Simulation summary

| Crystal | Space group | System | Method | Remark | Result |
|---|---|---|---|---|---|
| Ag₃Ca₂AsO₆ | C2/m, no. 12 | p-type carriers | HSE06 + SOC | - | thermoelectric power at 600 K and a carrier density of 1e+18 cm⁻³ 697 μV K⁻¹; thermoelectric power at 600 K and a carrier density of 1e+19 cm⁻³ 499 μV K⁻¹; thermoelectric power at 600 K and a carrier density of 1e+20 cm⁻³ 306 μV K⁻¹; thermoelectric power at 600 K and a carrier density of 1e+21 cm⁻³ 147 μV K⁻¹ |
| YAgMo2O8 | C2/m | electrons | HSE06 + SOC | - | thermoelectric power at 600 K and a carrier density of 1e+18 cm⁻³ -741 μV K⁻¹; thermoelectric power at 600 K and a carrier density of 1e+19 cm⁻³ -542 μV K⁻¹; thermoelectric power at 600 K and a carrier density of 1e+20 cm⁻³ -345 μV K⁻¹; thermoelectric power at 600 K and a carrier density of 1e+21 cm⁻³ -157 μV K⁻¹ |
| AlSiTe | R-3m | electrons | HSE06 + SOC | - | thermoelectric power at 600 K and a carrier density of 1e+18 cm⁻³ -677 μV K⁻¹; thermoelectric power at 600 K and a carrier density of 1e+19 cm⁻³ -478 μV K⁻¹; thermoelectric power at 600 K and a carrier density of 1e+20 cm⁻³ -283 μV K⁻¹; thermoelectric power at 600 K and a carrier density of 1e+21 cm⁻³ -115 μV K⁻¹ |
| In₂P₂O₇ | P2₁/c, no. 14 | free carriers (electrons) | r2SCAN + SOC | - | thermoelectric power at 600 K and a carrier density of 1e+18 cm⁻³ -650 μV K⁻¹; thermoelectric power at 600 K and a carrier density of 1e+19 cm⁻³ -452 μV K⁻¹; thermoelectric power at 600 K and a carrier density of 1e+20 cm⁻³ -259 μV K⁻¹; thermoelectric power at 600 K and a carrier density of 1e+21 cm⁻³ -89 μV K⁻¹ |
| NbAgS₃ | Cmcm, no. 63 | p-type carriers | r2SCAN + SOC | The undoped crystal's own electrons and holes change the coefficient by 10 μV/K or more up to 10¹⁹ per cm³ at 300 K, up to 10²⁰ at 600 K and up to 10²⁰ at 900 K, and the second set's often at heavier doping and lower temperature too. Those values hang on the overlap, and on giving electrons and holes the same relaxation time. r2SCAN can close a real gap. HSE06 gives these bands a gap of 0.29 eV | thermoelectric power at 600 K and a carrier density of 1e+18 cm⁻³ 23 μV K⁻¹; thermoelectric power at 600 K and a carrier density of 1e+19 cm⁻³ 32 μV K⁻¹; thermoelectric power at 600 K and a carrier density of 1e+20 cm⁻³ 87 μV K⁻¹; thermoelectric power at 600 K and a carrier density of 1e+21 cm⁻³ 55 μV K⁻¹ |
| Sn₄CaTe₅ | I4/mmm, no. 139 | p-type carriers | r2SCAN + SOC | The undoped crystal's own electrons and holes change the coefficient by 10 μV/K or more up to 10¹⁹ per cm³ at 600 K and up to 10¹⁹ at 900 K, and the second set's often at heavier doping and lower temperature too. Those values hang on the gap, and on giving electrons and holes the same relaxation time. r2SCAN usually makes a gap too narrow. HSE06 gives these bands a gap of 0.32 eV | thermoelectric power at 600 K and a carrier density of 1e+18 cm⁻³ 155 μV K⁻¹; thermoelectric power at 600 K and a carrier density of 1e+19 cm⁻³ 225 μV K⁻¹; thermoelectric power at 600 K and a carrier density of 1e+20 cm⁻³ 134 μV K⁻¹; thermoelectric power at 600 K and a carrier density of 1e+21 cm⁻³ 46 μV K⁻¹ |
| Ba2YTaO6 | I4/m | electrons | HSE06 + SOC | - | thermoelectric power at 600 K and a carrier density of 1e+18 cm⁻³ -672 μV K⁻¹; thermoelectric power at 600 K and a carrier density of 1e+19 cm⁻³ -474 μV K⁻¹; thermoelectric power at 600 K and a carrier density of 1e+20 cm⁻³ -284 μV K⁻¹; thermoelectric power at 600 K and a carrier density of 1e+21 cm⁻³ -123 μV K⁻¹ |
| V₂SnCaO₈ | C2/m, no. 12 | p-type carriers | HSE06 + SOC | - | thermoelectric power at 600 K and a carrier density of 1e+18 cm⁻³ 714 μV K⁻¹; thermoelectric power at 600 K and a carrier density of 1e+19 cm⁻³ 516 μV K⁻¹; thermoelectric power at 600 K and a carrier density of 1e+20 cm⁻³ 321 μV K⁻¹; thermoelectric power at 600 K and a carrier density of 1e+21 cm⁻³ 148 μV K⁻¹ |
| rock-salt YAs | Fm-3m | electrons | HSE06 + SOC | - | thermoelectric power at 600 K and a carrier density of 1e+18 cm⁻³ -21 μV K⁻¹; thermoelectric power at 600 K and a carrier density of 1e+19 cm⁻³ -22 μV K⁻¹; thermoelectric power at 600 K and a carrier density of 1e+20 cm⁻³ -25 μV K⁻¹; thermoelectric power at 600 K and a carrier density of 1e+21 cm⁻³ -30 μV K⁻¹ |
| BiMgSr₂P | Cmc2₁, no. 36 | p-type carriers | HSE06 + SOC | - | thermoelectric power at 600 K and a carrier density of 1e+18 cm⁻³ 446 μV K⁻¹; thermoelectric power at 600 K and a carrier density of 1e+19 cm⁻³ 257 μV K⁻¹; thermoelectric power at 600 K and a carrier density of 1e+20 cm⁻³ 121 μV K⁻¹ |
| NbBr₄ | C2/m, no. 12 | p-type carriers | HSE06 + SOC | The holes are so heavy that they may hop rather than move in bands, which the calculation assumes | thermoelectric power at 600 K and a carrier density of 1e+18 cm⁻³ 779 μV K⁻¹; thermoelectric power at 600 K and a carrier density of 1e+19 cm⁻³ 581 μV K⁻¹; thermoelectric power at 600 K and a carrier density of 1e+20 cm⁻³ 382 μV K⁻¹; thermoelectric power at 600 K and a carrier density of 1e+21 cm⁻³ 177 μV K⁻¹ |
| KIn₃Cr₂O₁₄H₆ | R3̄m, no. 166 | p-type carriers | r2SCAN + SOC | - | thermoelectric power at 600 K and a carrier density of 1e+18 cm⁻³ 652 μV K⁻¹; thermoelectric power at 600 K and a carrier density of 1e+19 cm⁻³ 454 μV K⁻¹; thermoelectric power at 600 K and a carrier density of 1e+20 cm⁻³ 257 μV K⁻¹; thermoelectric power at 600 K and a carrier density of 1e+21 cm⁻³ 84 μV K⁻¹ |
| Ir₅Hf₃B₂ | P4/mbm, no. 127 | p-type carriers | r2SCAN + SOC | The undoped crystal's own electrons and holes change the coefficient by 10 μV/K or more up to 10²¹ per cm³ at 300 K, up to 10²¹ at 600 K and up to 10²¹ at 900 K, and the second set's often at heavier doping and lower temperature too. Those values, of which some even have their sign reversed, hang on the overlap, and on giving electrons and holes the same relaxation time. r2SCAN can close a real gap. HSE06 gives these bands no gap | thermoelectric power at 600 K and a carrier density of 1e+18 cm⁻³ -2 μV K⁻¹; thermoelectric power at 600 K and a carrier density of 1e+19 cm⁻³ -2 μV K⁻¹; thermoelectric power at 600 K and a carrier density of 1e+20 cm⁻³ -2 μV K⁻¹; thermoelectric power at 600 K and a carrier density of 1e+21 cm⁻³ -2 μV K⁻¹ |
| Ag₆SbAsS₆ | R3, no. 146 | free carriers (electrons) | HSE06 + SOC | - | thermoelectric power at 600 K and a carrier density of 1e+18 cm⁻³ -584 μV K⁻¹; thermoelectric power at 600 K and a carrier density of 1e+19 cm⁻³ -387 μV K⁻¹; thermoelectric power at 600 K and a carrier density of 1e+20 cm⁻³ -202 μV K⁻¹; thermoelectric power at 600 K and a carrier density of 1e+21 cm⁻³ -75 μV K⁻¹ |
| PdNb₂S₆ | C2/m, no. 12 | free carriers (electrons) | HSE06 + SOC | - | thermoelectric power at 600 K and a carrier density of 1e+18 cm⁻³ -4 μV K⁻¹; thermoelectric power at 600 K and a carrier density of 1e+19 cm⁻³ -13 μV K⁻¹; thermoelectric power at 600 K and a carrier density of 1e+20 cm⁻³ -81 μV K⁻¹; thermoelectric power at 600 K and a carrier density of 1e+21 cm⁻³ -60 μV K⁻¹ |
| Ag6GeO4(SO4) | I41/amd | electrons | r2SCAN + SOC | The undoped crystal's own electrons and holes change the coefficient by 10 μV/K or more up to 10¹⁹ per cm³ at 300 K, up to 10²⁰ at 600 K and up to 10²⁰ at 900 K, and the second set's often at heavier doping and lower temperature too. Those values hang on the gap, and on giving electrons and holes the same relaxation time. r2SCAN can close a real gap. HSE06 gives these bands a gap of 0.78 eV | thermoelectric power at 600 K and a carrier density of 1e+18 cm⁻³ -58 μV K⁻¹; thermoelectric power at 600 K and a carrier density of 1e+19 cm⁻³ -67 μV K⁻¹; thermoelectric power at 600 K and a carrier density of 1e+20 cm⁻³ -108 μV K⁻¹; thermoelectric power at 600 K and a carrier density of 1e+21 cm⁻³ -44 μV K⁻¹ |
| CdGeN₂ | I4̄2d, no. 122 | p-type carriers | r2SCAN + SOC | The undoped crystal's own electrons and holes change the coefficient by 10 μV/K or more up to 10¹⁸ per cm³ at 900 K, and the second set's often at heavier doping and lower temperature too. Those values hang on the gap, and on giving electrons and holes the same relaxation time. r2SCAN usually makes a gap too narrow. HSE06 gives these bands a gap of 2.03 eV | thermoelectric power at 600 K and a carrier density of 1e+18 cm⁻³ 801 μV K⁻¹; thermoelectric power at 600 K and a carrier density of 1e+19 cm⁻³ 603 μV K⁻¹; thermoelectric power at 600 K and a carrier density of 1e+20 cm⁻³ 406 μV K⁻¹; thermoelectric power at 600 K and a carrier density of 1e+21 cm⁻³ 218 μV K⁻¹ |
| hexagonal perovskite MgRbH₃ | P6₃/mmc, no. 194 | free carriers (electrons) | HSE06 + SOC | - | thermoelectric power at 600 K and a carrier density of 1e+18 cm⁻³ -461 μV K⁻¹; thermoelectric power at 600 K and a carrier density of 1e+19 cm⁻³ -267 μV K⁻¹; thermoelectric power at 600 K and a carrier density of 1e+20 cm⁻³ -101 μV K⁻¹ |
| L21 AlNbFe₂ | - | free carriers (electrons) | r2SCAN + SOC | The undoped crystal's own electrons and holes change the coefficient by 10 μV/K or more up to 10¹⁹ per cm³ at 600 K and up to 10²⁰ at 900 K, and the second set's often at heavier doping and lower temperature too. Those values, of which some even have their sign reversed, hang on the gap, and on giving electrons and holes the same relaxation time | thermoelectric power at 600 K and a carrier density of 1e+18 cm⁻³ -266 μV K⁻¹; thermoelectric power at 600 K and a carrier density of 1e+19 cm⁻³ -547 μV K⁻¹; thermoelectric power at 600 K and a carrier density of 1e+20 cm⁻³ -371 μV K⁻¹; thermoelectric power at 600 K and a carrier density of 1e+21 cm⁻³ -208 μV K⁻¹ |
| Ru2Si3 | Pbcn | holes | r2SCAN + SOC | The undoped crystal's own electrons and holes change the coefficient by 10 μV/K or more up to 10¹⁸ per cm³ at 900 K, and the second set's often at heavier doping and lower temperature too. Those values hang on the gap, and on giving electrons and holes the same relaxation time. HSE06 gives these bands a gap of 1.08 eV | thermoelectric power at 600 K and a carrier density of 1e+18 cm⁻³ 441 μV K⁻¹; thermoelectric power at 600 K and a carrier density of 1e+19 cm⁻³ 252 μV K⁻¹; thermoelectric power at 600 K and a carrier density of 1e+20 cm⁻³ 93 μV K⁻¹; thermoelectric power at 600 K and a carrier density of 1e+21 cm⁻³ 36 μV K⁻¹ |
| ordered Ba₀.₂Ca₀.₈Se | C2/m, no. 12 | p-type carriers | HSE06 + SOC | - | thermoelectric power at 600 K and a carrier density of 1e+18 cm⁻³ 581 μV K⁻¹; thermoelectric power at 600 K and a carrier density of 1e+19 cm⁻³ 384 μV K⁻¹; thermoelectric power at 600 K and a carrier density of 1e+20 cm⁻³ 196 μV K⁻¹; thermoelectric power at 600 K and a carrier density of 1e+21 cm⁻³ 63 μV K⁻¹ |
| C14 Al₂Hf | P6₃/mmc, no. 194 | p-type carriers | r2SCAN + SOC | The undoped crystal's own electrons and holes change the coefficient by 10 μV/K or more up to 10²¹ per cm³ at 300 K, up to 10²¹ at 600 K and up to 10²¹ at 900 K, and the second set's often at heavier doping and lower temperature too. Those values, of which some even have their sign reversed, hang on the overlap, and on giving electrons and holes the same relaxation time. HSE06 gives these bands no gap | thermoelectric power at 600 K and a carrier density of 1e+18 cm⁻³ -5 μV K⁻¹; thermoelectric power at 600 K and a carrier density of 1e+20 cm⁻³ -1 μV K⁻¹; thermoelectric power at 600 K and a carrier density of 1e+21 cm⁻³ 33 μV K⁻¹ |
| wurtz-stannite SnCdAg₂S₄ | - | p-type carriers | HSE06 + SOC | - | thermoelectric power at 600 K and a carrier density of 1e+18 cm⁻³ 608 μV K⁻¹; thermoelectric power at 600 K and a carrier density of 1e+19 cm⁻³ 411 μV K⁻¹; thermoelectric power at 600 K and a carrier density of 1e+20 cm⁻³ 227 μV K⁻¹; thermoelectric power at 600 K and a carrier density of 1e+21 cm⁻³ 111 μV K⁻¹ |
| CuYBaSeS₂ | Cmcm, no. 63 | p-type carriers | HSE06 + SOC | - | thermoelectric power at 600 K and a carrier density of 1e+18 cm⁻³ 602 μV K⁻¹; thermoelectric power at 600 K and a carrier density of 1e+19 cm⁻³ 406 μV K⁻¹; thermoelectric power at 600 K and a carrier density of 1e+20 cm⁻³ 227 μV K⁻¹; thermoelectric power at 600 K and a carrier density of 1e+21 cm⁻³ 90 μV K⁻¹ |
| ordered Sr₀.₅Ca₀.₅SnO₃ | Pmn2₁, no. 31 | p-type carriers | r2SCAN + SOC | - | thermoelectric power at 600 K and a carrier density of 1e+18 cm⁻³ 784 μV K⁻¹; thermoelectric power at 600 K and a carrier density of 1e+19 cm⁻³ 586 μV K⁻¹; thermoelectric power at 600 K and a carrier density of 1e+20 cm⁻³ 388 μV K⁻¹; thermoelectric power at 600 K and a carrier density of 1e+21 cm⁻³ 196 μV K⁻¹ |
| BaMg(CO3)2 | R-3m | electrons | r2SCAN + SOC | - | thermoelectric power at 600 K and a carrier density of 1e+18 cm⁻³ -606 μV K⁻¹; thermoelectric power at 600 K and a carrier density of 1e+19 cm⁻³ -409 μV K⁻¹; thermoelectric power at 600 K and a carrier density of 1e+20 cm⁻³ -224 μV K⁻¹; thermoelectric power at 600 K and a carrier density of 1e+21 cm⁻³ -85 μV K⁻¹ |